At the r2SCAN level, DyPdPb in P-62m (remark: without LO-TO splitting) shows a maximum zone-center phonon frequency (no LO-TO splitting) of 148 cm-1.